{"compound": "Ta3Cr3N", "space_group": "Fd-3m, no. 227", "method": "PBEsol", "cell volume [Å³]": 1456, "number of formula units Z": 16}
{"compound": "pseudowollastonite-type BaGeO3", "method": "HSE06", "cell volume (Z = 12) [Å³]": 1100}
{"compound": "TiTa2Mn", "space_group": "P4/mmm, no. 123", "method": "r²SCAN", "cell volume (Z = 1) [Å³]": 63.14, "volume per atom [Å³]": 15.79}
{"compound": "Fr2NaTlCl6", "space_group": "Fm-3m, no. 225", "method": "r2SCAN+rVV10", "cell volume [Å³]": 1204, "number of formula units Z": 4}